Simulation summary

GGA-PBE run on Na6MnCl8 (#225) finished: unit cell volume (60 atoms) = 1454 Å³, volume per atom = 24.23 Å³